DFT results

DFT (r2SCAN) run on CaV2Ru3 (P4/mmm) finished: colour CIELAB (L*) = 83, colour CIELAB (a*) = -1, colour CIELAB (b*) = 0.00, colour CIELAB (C*) = 1
DFT (r2SCAN) run on Sr2CaNi7B2 (R-3m) finished: colour CIELAB (L*) = 77, colour CIELAB (a*) = 0.00, colour CIELAB (b*) = 6, colour CIELAB (C*) = 6
DFT (r2SCAN) run on Ta5Ga2C3 (R-3m) finished: colour CIELAB (L*) = 80, colour CIELAB (a*) = -1, colour CIELAB (b*) = 2, colour CIELAB (C*) = 2
r²SCAN+rVV10 run on BaCu2Bi2 (P4/nmm) finished: colour CIELAB (L*) = 74, colour CIELAB (a*) = 0.00, colour CIELAB (b*) = -3, colour CIELAB (C*) = 3
DFT (r2SCAN) run on Ca3IrN3 (Cmcm) finished: colour CIELAB (L*) = 49, colour CIELAB (a*) = 8, colour CIELAB (b*) = -9, colour CIELAB (C*) = 13
r²SCAN+rVV10 run on Ba2InSbAs (P21/m) finished: colour CIELAB (L*) = 66, colour CIELAB (a*) = 2, colour CIELAB (b*) = -1, colour CIELAB (C*) = 2
DFT (r2SCAN) run on Ni8Sb (I4/mmm) finished: colour CIELAB (L*) = 84, colour CIELAB (a*) = -1, colour CIELAB (b*) = 5, colour CIELAB (C*) = 5
DFT (r2SCAN) run on eta-Nb4Ni2C finished: colour CIELAB (L*) = 79, colour CIELAB (a*) = -1, colour CIELAB (b*) = 1, colour CIELAB (C*) = 2